First-principles data

Q: What does PBEsol+D3 give for C3H3N7S3 in P-1, No. 2 (remark: doubtful)?
A: The harmonic average of the effective mass of holes over crystal directions is 6.364 m₀.

Task: estimate the PBEsol+D3(BJ) result for CaK2Se2 in P-3m1 (+0.8% biaxial strain in the (10-10) plane) (remark: doubtful).
Answer: harmonic average of the effective mass of holes over crystal directions 2.301 m₀